DFT results

formula	space group	system	functional	result	observed
MnAu2Sn	Fm-3m, cubic	+1.5% uniaxial deformation along [111]	DFT (PBEsol)	orbital contribution to the magnetic moment of the most magnetic element -0.006 μ_B; elastic strain energy 0.791 meV per atom; uniaxial stress σ (positive in tension) 0.989 GPa	-
Ag7PbP3S12	P21/c	on the r2SCAN structure	HSE06 hybrid DFT	theoretical band gap Eg 2.7 eV	Ag7PbP3S12 (monoclinic): band gap 2.09 eV